| Crystal | Space group | Case | Theory | Result |
|---|---|---|---|---|
| Au2TeS | Cm, no. 8 | - | r²SCAN+rVV10 | energy above hull 25 meV/atom; cohesive energy 3.36 eV/atom; states at Fermi level 0.08 per eV per atom; unenhanced Sommerfeld coefficient 0.76 mJ/(mol K²); density 9.52 g/cm³; formation energy with spin-orbit coupling -0.051 eV/atom |
| Na2Pt3Ga | R-3m, no. 166 | - | r2SCAN | energy above hull 0.0 meV/atom; cohesive energy 4.24 eV/atom; states at Fermi level 0.34 per eV per atom; unenhanced Sommerfeld coefficient 4.86 mJ/(mol K²); density 11.18 g/cm³; formation energy with spin-orbit coupling -0.534 eV/atom |
| Y2CoRu3P4 | C222 | +1% biaxial strain in the (001) plane | PBEsol+DMFT | electronic heat capacity coefficient γ 21.06 mJ/(mol K²) |
| Nb6TeSe | Pm-3, no. 200 | - | PBEsol+DMFT | electronic heat capacity coefficient γ 14.264 mJ/(mol K²) |
| C2H4K2N8O2 | P21/c, no. 14 | - | r²SCAN+rVV10 | vibrational entropy (50 K) 32 J/(mol K); vibrational entropy (100 K) 97 J/(mol K); vibrational entropy (200 K) 203 J/(mol K); vibrational entropy (298 K) 284 J/(mol K); vibrational entropy (600 K) 479 J/(mol K); vibrational entropy (1000 K) 659 J/(mol K) |
| U2Ga3Al | P63/mmc | - | r2SCAN | energy above hull 19 meV/atom; cohesive energy 4.18 eV/atom; states at Fermi level 0.42 per eV per atom; unenhanced Sommerfeld coefficient 5.88 mJ/(mol K²); density 10.32 g/cm³; formation energy with spin-orbit coupling -0.329 eV/atom |
| Zn2SiTe4 | I-42m, no. 121 | - | r²SCAN+rVV10 | vibrational entropy (50 K) 47.6 J/(mol K); vibrational entropy (100 K) 115.5 J/(mol K); vibrational entropy (200 K) 212.8 J/(mol K); vibrational entropy (298 K) 277.2 J/(mol K); vibrational entropy (600 K) 395.5 J/(mol K); vibrational entropy (1000 K) 483.7 J/(mol K) |
| Ni7Cu2 | P-62m | (10-10) surface, 5.9 Å film | PBEsol+DMFT | electronic heat capacity coefficient γ 236.16 mJ/(mol K²) |